Computed values

compound  symmetry  functional  result
AlYIn  #194  r²SCAN  unit cell volume (Z = 2) 138.1 Å³
LuGa2AlS6  R3  GGA-PBEsol  unit cell volume (hexagonal axes) 574.2 Å³; number of atoms in the cell 30; volume per atom 19.14 Å³
Cu2SrGeS4  #154  r²SCAN  volume of the unit cell (Z = 3) 496.2 Å³; volume per atom 20.68 Å³
GaAgSc  #187  r²SCAN  conventional cell volume 55.16 Å³; number of formula units Z 1
AlGaZnSe4  #82  PBEsol+D3  cell volume 319.8 Å³; number of formula units Z 2; volume per atom 22.84 Å³
Zn2CdMgO4  #139  MACE-MPA-0 (machine-learned potential)  unit cell volume 176.1 Å³; number of formula units Z 2; volume per atom 11.01 Å³
ZrI2Cl  #40  rev-vdW-DF2  volume of the conventional unit cell 555.3 Å³; number of formula units Z 4
Al2Zn2S2Se3  #164  LDA  volume of the unit cell 181.5 Å³; number of formula units Z 1; volume per atom 20.17 Å³
Pd5Ni  #155  r²SCAN  unit-cell volume (hexagonal axes, 18 atoms) 260.3 Å³; volume per atom 14.46 Å³
GaCo2Fe5  #123  r²SCAN  cell volume V 94.96 Å³; number of formula units Z 1
WAs2Te2  P3m1  r2SCAN+rVV10  cell volume (5 atoms) 129.7 Å³
InB5P2Sb4  #156  MACE-MPA-0 (machine-learned potential)  cell volume 223.3 Å³; number of atoms in the cell 12
Al6(C3H8N6)F20·2H2O  #42  r2SCAN+rVV10  cell volume V (Z = 4) 1823 Å³
CePdAs  P63/mmc  r2SCAN+rVV10  unit cell volume (Z = 2) 128.7 Å³
Ta3S2  #139  rVV10  cell volume V (10 atoms) 181.3 Å³
Mo2TiTaP4  #25  GGA-PBEsol  cell volume V 116.7 Å³; number of atoms in the cell 8